{"formula": "Al2(CN2)3", "sg": "R-3c", "xc": "HSE06", "formation energy [eV per atom]": -0.42}
{"formula": "LaPt2Zn3", "sg": "P6/mmm", "xc": "r2SCAN", "resistivity times mean free path along worst axis [×10⁻¹⁶ Ω m²]": 19.8}
{"formula": "monoclinic Dy2O3", "sg": "C2/m", "case": "C on O's site, site 2a at 0 0 0, in the growth that favours it most", "xc": "r2SCAN with HSE06 band edges", "formation energy with Fermi level at valence band top (charge +4) [eV]": -6.48, "formation energy with Fermi level at valence band top (charge +3) [eV]": -4.28, "formation energy with Fermi level at valence band top (charge +1) [eV]": 1.20, "formation energy with Fermi level at valence band top (charge 0) [eV]": 3.02, "formation energy with Fermi level at valence band top (charge -1) [eV]": 5.92, "formation energy with Fermi level at valence band top (charge -2) [eV]": 9.52}
{"formula": "Rb2ZnO2", "sg": "P21/c", "xc": "r2SCAN shifted to the HSE06 gap", "onset of direct absorption at 1 per μm [eV]": 3.05, "calculated onset above band gap [eV]": 0.10, "onset of direct absorption at 10 per μm [eV]": 4.60, "direct absorption at 589 nm [per μm]": 0.00, "efficiency of an ideal solar cell 0.5 μm thick by direct absorption [%]": 4.0}